{"compound": "MoNi3", "space_group": "P63/mmc", "method": "HSE", "remark": "doubtful: it includes the strain energy of another functional's geometry", "energy relative to the I4/mmm structure [meV/atom]": 51.67}
{"compound": "L12 PdCu3", "method": "WC", "remark": "doubtful: it includes the strain energy of another functional's geometry", "energy relative to the I4/mmm structure [meV/atom]": -8.10}